Simulation summary

Formula & Space group & Method & Result \\
\hline
CsCdF3 & P6_3/mmc & r2SCAN & unit cell volume 205.8 Å³; number of atoms in the cell 10 \\
Zr2PtAu & P4/mmm & PBEsol & conventional cell volume (4 atoms) 73.19 Å³ \\
Fe3Co & P4/mmm & r2SCAN & conventional cell volume (Z = 1) 45.84 Å³ \\
ZnHg3STe3 & Pmm2 & PET-OMAD-S (machine-learned potential) & volume of the conventional unit cell (8 atoms) 241.3 Å³ \\
alpha-Ti3O5 & - & r2SCAN+U & unit cell volume 374.4 Å³; number of formula units Z 4 \\
MgZrN2 & I4_1/amd & MS-PBEl & cell volume V (Z = 4) 184.7 Å³; volume per atom 11.54 Å³ \\
LaPd2As2 & P4/mmm & PET-OMat-S (machine-learned potential) & cell volume 100.1 Å³; number of atoms in the cell 5 \\
SrCu2SiS4 & I-42m & PET-OMAD-S (machine-learned potential) & unit cell volume (16 atoms) 306.5 Å³; volume per atom 19.16 Å³ \\
MoAlSi & P3_212 & PET-OMat-S (machine-learned potential) & unit-cell volume 129.4 Å³; number of atoms in the cell 9 \\
Ca6SeTe5 & C2/m & HSE06 & unit cell volume 754.8 Å³; number of formula units Z 2; volume per atom 31.45 Å³ \\
Sr3PrRhO6 & R-3c & r2SCAN & unit-cell volume (hexagonal axes, 66 atoms) 973.5 Å³ \\
CsIn(TeO3)BrCl & P2_1/c & HSE06 & unit cell volume (32 atoms) 987.2 Å³; volume per atom 30.85 Å³ \\
YLiO2 & P6_3/mmc & HSE06 & unit-cell volume (8 atoms) 119.3 Å³ \\
Ba10Sb4O3 & I4/mmm & r2SCAN+rVV10 & cell volume 1122 Å³; number of formula units Z 2 \\
Cd2BiSbO6 & R-3 & HSE06 & volume of the unit cell (hexagonal axes, Z = 3) 412.3 Å³; volume per atom 13.74 Å³ \\
L12 Pt3Sn & - & r2SCAN & unit cell volume (Z = 1) 65.42 Å³; volume per atom 16.35 Å³ \\
Lu3O4Br & P4/mmm & LDA & unit-cell volume (8 atoms) 122.1 Å³ \\
C5H3N3O5 & Pna2_1 & r2SCAN+rVV10 & unit-cell volume 631.7 Å³; number of formula units Z 4; volume per atom 9.870 Å³ \\
K3RbCl4 & Cmmm & PET-MAD-S 1.6+D3(BJ) (machine-learned potential) & cell volume 504.3 Å³; number of formula units Z 2 \\
Zr2RuGa3 & P63/mmc & r2SCAN & volume of the conventional unit cell (Z = 2) 200.3 Å³ \\
Al3N2P & P3m1 & LDA & unit-cell volume 154.9 Å³; number of formula units Z 2; volume per atom 12.91 Å³ \\
LuMn4Al8 & I4/mmm & PBE & cell volume 373.6 Å³; number of formula units Z 2 \\
SnSi9C2 & Cm & LDA & unit cell volume 407.7 Å³; number of formula units Z 2 \\
Sc3Zn2Ge & P-3m1 & MS1 & cell volume (Z = 1) 111.4 Å³ \\
C11H18BNO5 & P2_1 & r2SCAN+rVV10 & unit cell volume (Z = 2) 605.5 Å³ \\
K2NaInAs2 & Ibam & PBE & conventional cell volume (24 atoms) 727.4 Å³ \\
TiMoS & P4/nmm & r2SCAN+D4 & unit cell volume (6 atoms) 96.18 Å³ \\
SrCu2In2 & C2/m & r2SCAN & conventional cell volume 225.8 Å³; number of formula units Z 2; volume per atom 22.58 Å³ \\
Cu2CoIrS4 & Pm & r2SCAN & unit cell volume 137.6 Å³; number of formula units Z 1 \\
In2GaAlSbAs3 & Cm & PBE & cell volume 450.8 Å³; number of atoms in the cell 16 \\
Hf16Ti7IrO47F & Amm2 & r2SCANh & unit cell volume 1702 Å³; number of atoms in the cell 144 \\
Fe2CoPd2Ni3 & C2/m & PBEsol & unit cell volume (Z = 2) 189.6 Å³ \\